| Compound | Space group | Theory | Result |
|---|---|---|---|
| Pb₃TiO₅ | P2₁ | r2SCAN | strongest Raman line 148 cm-1; strongest Raman line percent of area 21; strongest Raman line efficiency 390 ×10⁻⁹ per cm per sr; total Raman efficiency 1900 ×10⁻⁹ per cm per sr; mean electronic permittivity 5.03 |
| GeRuSe | Pmn2₁ | r2SCAN | strongest Raman line 103 cm-1; strongest Raman line percent of area 22; strongest Raman line efficiency 10000 ×10⁻⁹ per cm per sr; total Raman efficiency 48000 ×10⁻⁹ per cm per sr; mean electronic permittivity 19.34 |
| Ca₅Zr₃F₂₂ | P2₁2₁2 | r2SCAN | strongest Raman line 548 cm-1; strongest Raman line percent of area 30; strongest Raman line efficiency 22 ×10⁻⁹ per cm per sr; total Raman efficiency 72 ×10⁻⁹ per cm per sr; mean electronic permittivity 2.47 |
| D03 Fe₃Ga | - | r2SCAN | strongest Raman line 181 cm-1 |